Calculations on Cl<sub>6</sub>NbRb<sub>2</sub> (space group Fm-3m, No. 225) with PET-OMAD-S (machine-learned potential) yield a cell volume V (36 atoms) of 986.2 Å³. With BLYP, we obtain for szomolnokite (FeSO4·H2O) (space group C2/c) a cell volume V of 399.6 Å³ and a number of atoms in the cell of 36. With HISS, we obtain for Ba<sub>2</sub>BrPb<sub>2</sub>SbSe<sub>2</sub> (space group I4/mmm, No. 139) a cell volume V (16 atoms) of 570.6 Å³. Calculations on Li2Mg30Zn8O39 (space group P-4m2) with r2SCAN yield a cell volume V (Z = 1) of 748.9 Å³. With r2SCAN+rVV10, we obtain for C<sub>2</sub>MgO<sub>6</sub>Pb (space group R-3, No. 148) a cell volume V (hexagonal axes, 30 atoms) of 343.8 Å³. With PET-OMAD-S (machine-learned potential), we obtain for NaCl-type PZr a cell volume V (8 atoms) of 143.3 Å³. Calculations on MnMoN<sub>2</sub> (space group P-6m2, No. 187) with SevenNet-l3i5 (machine-learned potential) yield a cell volume V (8 atoms) of 75.85 Å³ and a volume per atom of 9.481 Å³. With r2SCAN, we obtain for AlInSiS (space group Cc) a cell volume V of 388.2 Å³, a number of formula units Z of 4 and a volume per atom of 24.26 Å³.